orthorhombic YCoGe2 (#71); DFT-r2SCAN; enthalpy of formation -0.60 eV atom⁻¹
cubic YbPdAu4 (#216); DFT-r2SCAN; min. optical phonon freq. at Γ (imag. as negative) 29.00 cm-1